Simulation summary

Calculations on copper rhodium fluoride (CuRhF5) (C2/c) with r²SCAN+U+rVV10 yield a nearest neighbours (Cu–F) of 1.91 Å and a nearest neighbours (Rh–F) of 1.97 Å.